crystal	space group	functional	remark	net magnetic moment [μB/formula unit]
CoAu5	Cmmm	r²SCAN	not the ground state	1.99